Task: estimate the PET-OMat-S (machine-learned potential) result for PtNiRh4La2B2 [I4/mmm, tetragonal].
Answer: unit cell volume (Z = 2) 311.1 Å³ and volume per atom 15.55 Å³

Task: estimate the PET-MAD-S 1.6 (machine-learned potential) result for the La-Mg compound LaMg4 [Fmmm, orthorhombic].
Answer: unit cell volume (20 atoms) 537.6 Å³ and volume per atom 26.88 Å³

Task: estimate the PET-OMat-S (machine-learned potential) result for GeNbCSn [Pmm2] (remark: doubtful: it relaxed to a cell whose proportions differ from the given one's by over 8%).
Answer: unit cell volume (Z = 1) 81.09 Å³

Q: What does DFT (PBE) give for hexagonal Li3Sb [P63/mmc]?
A: The unit cell volume is 158.7 Å³ and the number of formula units Z is 2.

Task: estimate the MACE-MPA-0 (machine-learned potential) result for zinc-blende cadmium(II) selenide [F-43m, cubic].
Answer: unit cell volume (Z = 4) 242.4 Å³

Q: What does MACE-MPA-0 (machine-learned potential) give for In2Al4N3P3 [P3m1]?
A: The unit cell volume (12 atoms) is 207.4 Å³.

Task: estimate the DFT-LDA result for the titanium niobium silicide TiNb2Si6 [C222, orthorhombic].
Answer: unit cell volume 253.4 Å³ and number of atoms in the cell 18

Task: estimate the MACE-MPA-0 (machine-learned potential) result for Al2Ga2N3As [Cmm2, orthorhombic].
Answer: unit cell volume (16 atoms) 217.3 Å³